Calculated properties

Q: What does r2SCAN+rVV10 give for Cr2Te4Ti (space group #12)?
A: The dν/dP of the highest-wavenumber mode is 5.8 cm-1/GPa, the Grueneisen coefficient of the highest-lying vibrational mode is 1.39, the lowest mode gamma of vibrations at 50 cm-1 or higher is 0.3 and the bulk modulus is 58 GPa.

Q: What does r²SCAN give for Al3Si2Y2 (space group #12)?
A: The dν/dP of the highest-wavenumber mode is 5.8 cm-1/GPa, the Grueneisen coefficient of the highest-lying vibrational mode is 1.31, the lowest mode gamma of vibrations at 50 cm-1 or higher is 1.1 and the bulk modulus is 91 GPa.

Task: estimate the r2SCAN+rVV10 result for 1T-hafnium disulphide (space group #164).
Answer: dν/dP of the highest-wavenumber mode 6.5 cm-1/GPa, Grueneisen coefficient of the highest-lying vibrational mode 0.57, lowest mode gamma of vibrations at 50 cm-1 or higher 0.21 and bulk modulus 30 GPa
Experimentally, it has a bulk modulus of 31.9 GPa.

Task: estimate the r²SCAN result for AsB3O6 (space group #5).
Answer: dν/dP of the highest-wavenumber mode 4.5 cm-1/GPa, Grueneisen coefficient of the highest-lying vibrational mode 0.12, lowest mode gamma of vibrations at 50 cm-1 or higher -0.61 and bulk modulus 41 GPa

Q: What does r2SCAN+rVV10 give for Br4ORb6 (space group #167)?
A: The dν/dP of the highest-wavenumber mode is 9.6 cm-1/GPa, the Grueneisen coefficient of the highest-lying vibrational mode is 0.53, the lowest mode gamma of vibrations at 50 cm-1 or higher is 0.1 and the bulk modulus is 15 GPa.

Q: What does r2SCAN+rVV10 give for AgCuZnSnSe4 (space group I-4)?
A: The dν/dP of the highest-wavenumber mode is 5.8 cm-1/GPa, the Grueneisen coefficient of the highest-lying vibrational mode is 1.61, the lowest mode gamma of vibrations at 50 cm-1 or higher is -0.7 and the bulk modulus is 62 GPa.

Task: estimate the r²SCAN result for F5SbSr (space group #57).
Answer: dν/dP of the highest-wavenumber mode 1.8 cm-1/GPa, Grueneisen coefficient of the highest-lying vibrational mode 0.15, lowest mode gamma of vibrations at 50 cm-1 or higher 0.04 and bulk modulus 44 GPa

Task: estimate the r²SCAN result for Mg17Sr2 (space group #194).
Answer: dν/dP of the highest-wavenumber mode 13.9 cm-1/GPa, Grueneisen coefficient of the highest-lying vibrational mode 1.50, lowest mode gamma of vibrations at 50 cm-1 or higher 0.3 and bulk modulus 34 GPa

Task: estimate the r²SCAN result for Heusler Co2SiTi.
Answer: dν/dP of the highest-wavenumber mode 2.9 cm-1/GPa, Grueneisen coefficient of the highest-lying vibrational mode 1.95, lowest mode gamma of vibrations at 50 cm-1 or higher 1.76 and bulk modulus 217 GPa

Task: estimate the r²SCAN result for yttrium calcium oxoborate (space group #8).
Answer: dν/dP of the highest-wavenumber mode 5.2 cm-1/GPa, Grueneisen coefficient of the highest-lying vibrational mode 0.42, lowest mode gamma of vibrations at 50 cm-1 or higher -0.4 and bulk modulus 109 GPa

Q: What does r²SCAN give for wurtzite aluminium phosphide (space group #186)?
A: The dν/dP of the highest-wavenumber mode is 5.9 cm-1/GPa, the Grueneisen coefficient of the highest-lying vibrational mode is 1.21, the lowest mode gamma of vibrations at 50 cm-1 or higher is -1.3 and the bulk modulus is 90 GPa.
When AlP (F-43m) is measured, the bulk modulus is 95 GPa.

Q: What does r2SCAN+U give for chromium oxide trifluoride (space group #76)?
A: The dν/dP of the highest-wavenumber mode is -1.8 cm-1/GPa, the Grueneisen coefficient of the highest-lying vibrational mode is -0.06, the lowest mode gamma of vibrations at 50 cm-1 or higher is -0.17 and the bulk modulus is 37 GPa.

Q: What does r2SCAN+U give for O4TiV (space group #8)?
A: The dν/dP of the highest-wavenumber mode is 1.6 cm-1/GPa, the Grueneisen coefficient of the highest-lying vibrational mode is 0.39, the lowest mode gamma of vibrations at 50 cm-1 or higher is -0.65 and the bulk modulus is 167 GPa.

Q: What does r²SCAN give for AuInLa (space group #189)?
A: The dν/dP of the highest-wavenumber mode is 3.1 cm-1/GPa, the Grueneisen coefficient of the highest-lying vibrational mode is 1.60, the lowest mode gamma of vibrations at 50 cm-1 or higher is 1.6 and the bulk modulus is 77 GPa.

Task: estimate the r²SCAN result for Mn3Fe2Si3 (space group P63/mcm).
Answer: dν/dP of the highest-wavenumber mode 4.8 cm-1/GPa, Grueneisen coefficient of the highest-lying vibrational mode 1.80, lowest mode gamma of vibrations at 50 cm-1 or higher 1.2 and bulk modulus 160 GPa

Task: estimate the r2SCAN+U result for columbite cobalt niobate.
Answer: dν/dP of the highest-wavenumber mode 3.3 cm-1/GPa, Grueneisen coefficient of the highest-lying vibrational mode 0.61, lowest mode gamma of vibrations at 50 cm-1 or higher -1.44 and bulk modulus 161 GPa